Calculated properties

r²SCAN gives Sc2PdGe (P21/m) a bulk modulus of 103 GPa.
HSE06 + SOC gives the GaN/In₀.₀₆₂₅Al₀.₄₃₇₅Ga₀.₅N heterojunction on GaN(0001) an electron barrier from the first layer into the second of 0.317 eV, a calculated first layer's gap of 3.22 eV and a calculated second layer's gap of 3.83 eV.
r²SCAN gives Zn₁₅Pd₂Y₂ (No. 166) a mean Bader charge (Y) of 1.68 e, a mean Bader charge (Pd) of -0.67 e and a mean Bader charge (Zn) of -0.13 e.
r²SCAN predicts that chervetite (V₂Pb₂O₇) has a bulk over shear modulus of 2.35, a longitudinal sound speed of 3.43 km/s, a transverse sound speed of 1.79 km/s, a mean sound speed of 2.00 km/s, a Debye temperature of 241 K and a minimum lattice thermal conductivity of 0.64 W/(m K).
r²SCAN gives Mg₂SrO₃ (No. 71) a shear modulus of 76.1 GPa, a Young's modulus of 189 GPa, a Poisson ratio of 0.24, a density of 4.18 g/cm³, a hydrostatic bulk modulus of 122 GPa and a universal anisotropy index of 0.78.
r²SCAN gives Al₃La₄O₁₀ (No. 139) a bulk modulus of 195 GPa.
DD-RSH-CAM predicts that an O vacancy defect in La₂O₂Se (No. 164) (remark: further charges may be stable) has a transition level above valence band (+2/+1) of 1.94 eV, a transition level below conduction band (+2/+1) of 1.99 eV, a transition level above valence band (+1/0) of 2.97 eV and a transition level below conduction band (+1/0) of 0.96 eV.
r²SCAN gives PtEu₂Si₃ (No. 191) a reflectance (450 nm) of 41 %, a reflectance (550 nm) of 39 %, a reflectance (633 nm) of 38 % and a reflectance (650 nm) of 38 %.
r2SCAN+rVV10 predicts that K2Au2SnS4 (P-1) has an energy above hull of 0.0 meV/atom, a cohesive energy of 3.59 eV/atom, a density of 5.03 g/cm³ and a formation energy with spin-orbit coupling of -0.771 eV/atom. In experiments on it, the density is 4.941 g/cm³ (triclinic, X-ray density).
r2SCAN+rVV10 predicts that ThGe₂ (No. 65) has a bulk modulus of 98 GPa.
r²SCAN gives CaNiAsN (P4/nmm) a shear modulus of 60.3 GPa, a Young's modulus of 154 GPa, a Poisson ratio of 0.27, a density of 5.28 g/cm³ and a hydrostatic bulk modulus of 112 GPa.
r2SCAN+rVV10 gives Ag (001) on Ca-terminated orthorhombic perovskite-type CaTiO₃ (010) (remark: this method failed a lab check: a work of adhesion's change between two substrates) a work of separation of 0.76 J/m², a work of adhesion (at most twice the metal's surface energy) of 0.76 J/m² and a contact angle of 114 degrees.
BLYP gives chalcopyrite SnCdP₂ a formation energy of -0.14 eV/atom. When it is measured, the formation enthalpy is -89.8 kJ/mol.
r2SCAN+rVV10 gives ZrAuRbS₃ (No. 11) a nearest neighbours (Au–S) of 2.43 Å, a nearest neighbours (Zr–S) of 2.54 Å and a nearest neighbours (Rb–S) of 3.24 Å.
r2SCAN+rVV10 gives AuRb₃Cl₂ (No. 139) a formation energy of -1.56 eV/atom.
r²SCAN predicts that MoW₃ (No. 225) has a highest phonon energy of 31 meV.